Calculated properties

AgMnCr4S8 in F-43m, #216 was studied in r²SCAN, where its mean on site force constant (Ag) equals 85 N/m, its mean on site force constant (Mn) equals 118 N/m, its mean on site force constant (Cr) equals 162 N/m and its mean on site force constant (S) equals 139 N/m.

LaLuO3 in R-3, #148 was studied in r²SCAN, where its mean on site force constant (La) equals 196 N/m, its mean on site force constant (Lu) equals 240 N/m and its mean on site force constant (O) equals 140 N/m.